First-principles data

Formula, Space group, experimental value, Method, Intrinsic resistivity at 300 K [micro-ohm cm]
HfZrGe2As2, P4mm, -, DFT-r2SCAN, 20.7
cobalt digermanide (CoGe2), Fm-3m, CoGe2 (phase not stated): resistivity 35 μΩ cm, DFT-r2SCAN, 18.8